DFT results

[MS2] B2 VRu in Pm-3m, started as P4/mmm (remark: doubtful: it includes the strain energy of another functional's geometry): E − E(CsCl-type) = -0.010 meV atom⁻¹